Li2BeSiS4 [I-4]; DFT-r2SCAN; average net Bader charge per Li atom: 0.89 e; average net Bader charge per Be atom: 1.68 e; average net Bader charge per Si atom: 2.71 e; average net Bader charge per S atom: -1.54 e
RbBiCr₂O₈ [Pnna, #52]; DFT-r2SCAN; average net Bader charge per Rb atom: 0.92 e; average net Bader charge per Bi atom: 2.14 e; average net Bader charge per Cr atom: 2.18 e; average net Bader charge per O atom: -0.93 e